Au2MnZrSe4 [Fmm2]; PBEsol+U; net magnetic moment 0.00 μB/formula unit
Sc3AlO6 [Ia-3]; HSE06; net magnetic moment 0.00 μB per formula unit
Sn2(S2)(P2S6)2 [I4/mmm]; r²SCAN+rVV10 (remark: the magnetic order is undecided); net magnetic moment 1.0 μB per formula unit
C1b MnNiSb; r2SCAN; net magnetic moment per formula unit 4.06 μB
Ti4Hg4C3 [P-3m1]; r2SCAN; net moment 0.00 μB per formula unit
Ca2Zr10Sb2N5 [I-4m2]; r2SCAN; total spin moment 0.00 μB per formula unit
LaTmP2S2 [Pnma]; r²SCAN+rVV10 (remark: 4f moments left out); total magnetic moment 0.00 μB per formula unit
(PSCl3)(SCl3)(PCl6) [P3]; r²SCAN+D4; net moment 0.00 μB per formula unit
Zr3Cd2 [I4/mmm]; r2SCAN (remark: the magnetic order is undecided); magnetic moment per formula unit 0.74 μB
RuInGa2 [P21/c]; r²SCAN+rVV10; total magnetic moment 0.00 μB/formula unit
Na8HgTe4 [P4/mmm]; r²SCAN+rVV10; net magnetic moment 0.00 μB/formula unit
ZrMnGe2 [P4/nmm]; HSE06 (remark: other calculations of this phase find no net moment); total spin moment 3.81 μB/formula unit
Cd13TeS12 [R-3]; r²SCAN+rVV10; net magnetic moment 0.00 μB/formula unit
Cu2FeSnS4 [I-42m]; LDA (remark: not the ground state); total spin moment 3.54 μB per formula unit
Y2Te3 [P-4m2]; optB86b-vdW; total magnetic moment 0.00 μB per formula unit
Ag2I3Cl [P-1]; r²SCAN+rVV10; net moment 0.00 μB/formula unit
trigonal Mg3Bi2; r²SCAN+rVV10; total spin moment 0.00 μB/formula unit
LaYSc2 [Amm2]; r2SCAN; magnetic moment 0.00 μB per formula unit
Ti15Ga2Sn3 [R3m]; PBE; total magnetic moment per formula unit 0.00 μB
NiIn7V8O32 [C2/m]; r2SCAN (remark: the magnetic order is undecided); magnetic moment 3.00 μB/formula unit
corundum V2O3; PBE+D2 (remark: other calculations of this phase find no net moment); total magnetic moment per formula unit 2.20 μB
ScGa3N4 [Cm]; r2SCAN; magnetic moment per formula unit 0.00 μB
SnVS4 [P2/m]; rVV10 (remark: another spin order may be lower); magnetic moment 0.74 μB per formula unit
Os2CoGe [F-43m]; LDA (remark: another spin order may be lower); total spin moment 1.50 μB per formula unit
Na2Cu5Si4O14 [P-1]; r²SCAN+U; net magnetic moment per formula unit 0.00 μB
Lu7Pd2Te2 [Imm2]; r2SCAN; magnetic moment per formula unit 0.00 μB
Ba2W2N5 [P21/c]; r2SCAN; net moment 0.00 μB/formula unit
O'3-NaNiO2; r²SCAN+D4; net moment 1.0 μB per formula unit
BiNb2O7 [P63/mmc]; r²SCAN+rVV10; total spin moment 0.00 μB/formula unit
AlB2-type YB2; r2SCAN; total spin moment per formula unit 0.00 μB
GdYPt2In [P42/mnm]; r2SCAN; total spin moment 7.2 μB/formula unit
VIr2O6 [P42/mnm]; r2SCAN; total magnetic moment 0.00 μB/formula unit